Calculated properties

We ran r²SCAN+rVV10 on BiAg3S3 (space group P2/c, No. 13) and found that its volume of the unit cell (Z = 2) is 325.4 Å³. We ran r2SCAN on ScAg2YF12 (space group P-1, No. 2) and found that its volume of the unit cell (16 atoms) is 228.5 Å³ and its volume per atom is 14.28 Å³. When Pt2GeSi (space group P2_1/m, No. 11) is calculated with PBEsol, the volume of the unit cell is 124.0 Å³ and the number of formula units Z is 2. When Cu2As (space group P4/nmm, No. 129) is calculated with r2SCAN, the volume of the unit cell is 83.97 Å³ and the number of atoms in the cell is 6. We ran HSE06 on In2Cu2Pd2TiZr (space group P-4m2, No. 115) and found that its volume of the unit cell (8 atoms) is 131.8 Å³. We ran LDA on Al4ZrY (space group F-43m, No. 216) and found that its volume of the unit cell (Z = 4) is 428.5 Å³. When Ta4VW (space group Pmmm) is calculated with GAM, the volume of the unit cell is 205.5 Å³ and the number of atoms in the cell is 12. We ran MACE-MPA-0+D3(BJ) (machine-learned potential) on LaBrI2 (space group Cmcm, No. 63) and found that its volume of the unit cell is 591.1 Å³, its number of formula units Z is 4 and its volume per atom is 36.94 Å³.